First-principles data

## CNa₂O₇SV [P2₁/m]
r2SCAN+U results
energy above hull: 95 meV/atom
density: 2.69 g/cm³

## NdTe₂Tl [R-3m]
r2SCAN+rVV10 results
remark: 4f levels left out
energy above hull: 0.0 meV/atom
density: 6.99 g/cm³
formation energy with spin-orbit coupling: -1.217 eV/atom
experiment: density 6.9 g/cm³ (α-NaFeO2 type, X-ray density)